{"compound": "Th₂OsPt₃Si₄", "space_group": "P4̄m2", "method": "DFT (r2SCAN)", "absorption cross section per unit volume of a small sphere in water from 400 to 700 nm [μm²/μm³]": 11, "absorption cross section per unit volume of a small sphere in water from 700 to 1350 nm [μm²/μm³]": 4.8}
{"compound": "Ca2MgPd2", "space_group": "C2/c", "method": "DFT (r2SCAN)", "absorption cross section per unit volume of a small sphere in water from 400 to 700 nm [μm²/μm³]": 35, "absorption cross section per unit volume of a small sphere in water from 700 to 1350 nm [μm²/μm³]": 5.6}
{"compound": "DyRhGe", "space_group": "Pnma", "method": "DFT (r2SCAN)", "absorption cross section per unit volume of a small sphere in water from 400 to 700 nm [μm²/μm³]": 15, "absorption cross section per unit volume of a small sphere in water from 700 to 1350 nm [μm²/μm³]": 6.7}
{"compound": "MnFeCoAl", "space_group": "F4̄3m", "method": "DFT (r2SCAN)", "absorption cross section per unit volume of a small sphere in water from 400 to 700 nm [μm²/μm³]": 12, "absorption cross section per unit volume of a small sphere in water from 700 to 1350 nm [μm²/μm³]": 3.3}
{"compound": "Ca3Ag8In", "space_group": "R3m", "method": "DFT (r2SCAN)", "absorption cross section per unit volume of a small sphere in water from 400 to 700 nm [μm²/μm³]": 31, "absorption cross section per unit volume of a small sphere in water from 700 to 1350 nm [μm²/μm³]": 3.4}
{"compound": "ScTi₃N₄", "space_group": "Cmmm", "method": "DFT (r2SCAN)", "absorption cross section per unit volume of a small sphere in water from 400 to 700 nm [μm²/μm³]": 39, "absorption cross section per unit volume of a small sphere in water from 700 to 1350 nm [μm²/μm³]": 3.4}
{"compound": "AmPd₂", "space_group": "Fd3̄m", "method": "DFT (r2SCAN)", "absorption cross section per unit volume of a small sphere in water from 400 to 700 nm [μm²/μm³]": 15, "absorption cross section per unit volume of a small sphere in water from 700 to 1350 nm [μm²/μm³]": 4.4}
{"compound": "Pd₂PtAg₆", "space_group": "C2/m", "method": "DFT (r2SCAN)", "absorption cross section per unit volume of a small sphere in water from 400 to 700 nm [μm²/μm³]": 22, "absorption cross section per unit volume of a small sphere in water from 700 to 1350 nm [μm²/μm³]": 5.9}